Simulation summary

With PBEsol+DMFT, we obtain for Zr2V2C3N (C2/m) an electronic specific-heat coefficient γ of 7.648 mJ/(mol K²).
With PBEsol+DMFT, we obtain for LaMn2AlGaSi (P4mm) an electronic specific-heat coefficient γ of 46.662 mJ/(mol K²).
Calculations on the (110) surface plane of orthorhombic BaVS₃ (C222₁) (thickness t = 17.2 Å) with PBEsol+DMFT yield an electronic specific-heat coefficient γ of 27.580 mJ/(mol K²).
Calculations on tetragonal IrRh (I4₁/amd) with PBEsol+DMFT yield an electronic specific-heat coefficient γ of 5.364 mJ/(mol K²).
With PBEsol+DMFT, we obtain for Mn₂AlB₂ MAB phase (+2.4% equibiaxial strain in (100)) an electronic specific-heat coefficient γ of 25.165 mJ/(mol K²).
Calculations on tetragonal RuAl (P4/mmm) with PBEsol+DMFT yield an electronic specific-heat coefficient γ of 4.596 mJ/(mol K²).
With PBEsol+DMFT, we obtain for cubic V₃CuN (Pm3̄m) (fixed Co₃CuN cell) an electronic specific-heat coefficient γ of 15.500 mJ/(mol K²).
Calculations on trigonal NaLiCuF₆ (P3̄1m) with PBEsol+DMFT yield an electronic specific-heat coefficient γ of 4.545 mJ/(mol K²).
Calculations on rhombohedral Zr₃NbSe₈ (R3̄m) with PBEsol+DMFT yield an electronic specific-heat coefficient γ of 12.94 mJ/(mol K²).
Calculations on tetragonal RuPt₂AgAl₂ (P4̄m2) with PBEsol+DMFT yield an electronic specific-heat coefficient γ of 10.002 mJ/(mol K²).
Calculations on the (110) surface plane of tetragonal Hf₃TaRh₂ (P4/mmm) (thickness t = 4.6 Å) with PBEsol+DMFT yield an electronic specific-heat coefficient γ of 14.922 mJ/(mol K²).
With PBEsol+DMFT, we obtain for cubic FeIn (Pm3̄m) an electronic specific-heat coefficient γ of 49.16 mJ/(mol K²).